Simulation summary

When copper tin phosphide (Cu4SnP10) (R3m, no. 160) (at a temperature of 600 K) is calculated with DFT (r2SCAN), the frequency at which the normalised accumulated lattice thermal conductivity reaches 50% is 116 1/cm and the frequency at which the normalised accumulated lattice thermal conductivity reaches 90% is 176 1/cm.

We ran DFT (r2SCAN) on Gd2HfO5 (C2/c) (at 300 K) and found that its frequency at which the normalised accumulated lattice thermal conductivity reaches 50% is 65 1/cm and its frequency at which the normalised accumulated lattice thermal conductivity reaches 90% is 255 1/cm.

When magnesium nickel tungsten oxide (MgNiW2O8) (P1, no. 1) (at a temperature of 600 K) is calculated with r2SCAN+U, the frequency at which the normalised accumulated lattice thermal conductivity reaches 50% is 58 1/cm and the frequency at which the normalised accumulated lattice thermal conductivity reaches 90% is 254 1/cm.

When NiTiTeO6 (P-31c) (at 300 K) is calculated with r2SCAN+U, the frequency at which the normalised accumulated lattice thermal conductivity reaches 50% is 72 1/cm and the frequency at which the normalised accumulated lattice thermal conductivity reaches 90% is 195 1/cm.

When Ba3LaInSe6 (R-3c) (at 300 K) is calculated with r2SCAN+rVV10, the frequency at which the normalised accumulated lattice thermal conductivity reaches 50% is 36 1/cm and the frequency at which the normalised accumulated lattice thermal conductivity reaches 90% is 107 1/cm.

When cubic spinel zinc indate (at a temperature of 600 K) is calculated with DFT (r2SCAN), the frequency at which the normalised accumulated lattice thermal conductivity reaches 50% is 53 1/cm and the frequency at which the normalised accumulated lattice thermal conductivity reaches 90% is 136 1/cm.

When FeON (I4/mmm, no. 139) (at a temperature of 300 K) is calculated with DFT (r2SCAN), the frequency at which the normalised accumulated lattice thermal conductivity reaches 50% is 112 1/cm and the frequency at which the normalised accumulated lattice thermal conductivity reaches 90% is 245 1/cm.

When cobalt gallium aluminum oxide (CoGaAlO4) (P41, no. 76) (at a temperature of 300 K) is calculated with r2SCAN+U, the frequency at which the normalised accumulated lattice thermal conductivity reaches 50% is 76 1/cm and the frequency at which the normalised accumulated lattice thermal conductivity reaches 90% is 135 1/cm.

We ran DFT (r2SCAN) on Cu2GeSe3 (Cc) (at 300 K) and found that its frequency at which the normalised accumulated lattice thermal conductivity reaches 50% is 28 1/cm and its frequency at which the normalised accumulated lattice thermal conductivity reaches 90% is 69 1/cm.

We ran r2SCAN+rVV10 on Sr2AlGeP (P21/m, no. 11) (at a temperature of 300 K) and found that its frequency at which the normalised accumulated lattice thermal conductivity reaches 50% is 47 1/cm and its frequency at which the normalised accumulated lattice thermal conductivity reaches 90% is 114 1/cm.

When Mg2NiNb2O8 (C2/c) (at 300 K) is calculated with r2SCAN+U, the frequency at which the normalised accumulated lattice thermal conductivity reaches 50% is 70 1/cm and the frequency at which the normalised accumulated lattice thermal conductivity reaches 90% is 236 1/cm.

We ran DFT (r2SCAN) on BaCuO2 (barium cuprate) (Cmcm, no. 63) (at a temperature of 300 K) and found that its frequency at which the normalised accumulated lattice thermal conductivity reaches 50% is 83 1/cm and its frequency at which the normalised accumulated lattice thermal conductivity reaches 90% is 289 1/cm.